According to r2SCAN meta-GGA, SrCaAgMg [Pm] (1/1 SL) has an average distance from Sr to its 7 nearest neighbors of 3.470 angstrom and an average distance from Ca to its 7 nearest neighbors of 3.424 angstrom.